DFT results

compound & space group & method & remark & excess enthalpy over a mechanical mixture of C2/m Ga$_2$O$_3$ and C2/m Al$_2$O$_3$ [meV/atom] \\
\hline
AlGa3O6 & Cm & HSE06 & doubtful: it includes the strain energy of another functional's geometry & 14.07 \\